{"formula": "cubic In4AsP3", "sg": "P-43m, cubic", "case": "As 3d5/2 core electrons", "xc": "hybrid DFT (HSE06)", "binding energy with respect to the top of the valence band [eV]": 39.61}
{"formula": "cubic indium aluminum arsenide (In7AlAs8)", "sg": "F-43m, cubic", "case": "In 3d5/2 core electrons", "xc": "hybrid DFT (HSE06)", "binding energy with respect to the top of the valence band [eV]": 441.23}